formula, space group, method, result
IrMn3Si, P213, r2SCAN, volume of the unit cell 278.0 Å³; number of formula units Z 4
NbCoPb, F-43m, SevenNet-0 (machine-learned potential), volume of the unit cell (Z = 4) 221.5 Å³
BaOs2P2, I4/mmm, optB86b-vdW, volume of the unit cell 198.5 Å³; number of atoms in the cell 10
Co7H, R-3m, r2SCAN, "volume of the unit cell (hexagonal axes, 48 atoms) 469.9 Å³"
TiPbLiH6, P4/nmm, PBE, volume of the unit cell (Z = 2) 210.5 Å³
moncheite (PtTe2), -, LDA, volume of the unit cell (3 atoms) 70.44 Å³
2H-VS2, P63/mmc, r2SCAN+rVV10, volume of the unit cell 106.3 Å³; number of formula units Z 2
Al5N2P2Sb, R3m, PET-OMat-S (machine-learned potential), volume of the unit cell (hexagonal axes) 525.5 Å³; number of atoms in the cell 30
Zn2Hg4S3Se3, P3m1, r2SCAN+SOC, volume of the unit cell (12 atoms) 303.0 Å³
Rb3Cd2Cl7, I4/mmm, r2SCAN+rVV10, volume of the unit cell (24 atoms) 704.4 Å³; volume per atom 29.35 Å³
In2O, Pn-3m, PBEsol, volume of the unit cell 124.8 Å³; number of formula units Z 2
Pb4O2F2IBr, Cmm2, MS1, volume of the unit cell (20 atoms) 471.9 Å³; volume per atom 23.59 Å³
SnHfS4, Cmmm, MACE-MPA-0 (machine-learned potential), volume of the unit cell 275.8 Å³; number of atoms in the cell 12
Ge2SiS6, Ibam, r2SCAN+rVV10, volume of the unit cell (Z = 4) 842.4 Å³
NaSrGeNbO6, F-43m, r2SCAN, volume of the unit cell (40 atoms) 461.0 Å³
Sr3SiSe, Imma, PBE0, volume of the unit cell 738.1 Å³; number of formula units Z 4
cassiterite (SnO2), -, SevenNet-l3i5 (machine-learned potential), volume of the unit cell (Z = 2) 75.66 Å³
ThBeGe, P-6m2, r2SCAN, volume of the unit cell 58.95 Å³; number of atoms in the cell 3; volume per atom 19.65 Å³
HgCd3S4, P-43m, PBEsol, volume of the unit cell 198.8 Å³; number of formula units Z 1
MnCo4Al3, Im-3m, PBE, volume of the unit cell 185.0 Å³; number of formula units Z 2; volume per atom 11.56 Å³
Y2NiRh3Ge4, P-4m2, r2SCAN, volume of the unit cell 172.4 Å³; number of atoms in the cell 10
PdPr2O4, Cmce, r2SCAN, volume of the unit cell 413.6 Å³; number of atoms in the cell 28
GdSBr, P21/c, r2SCAN+D3, volume of the unit cell (Z = 4) 314.8 Å³
RuNaF6, R-3, r2SCAN, volume of the unit cell (hexagonal axes) 348.7 Å³; number of formula units Z 3